First-principles data

NbWTi4Si2C8 (Pm) by r2SCAN meta-GGA => average volume per atom 12 Å3/atom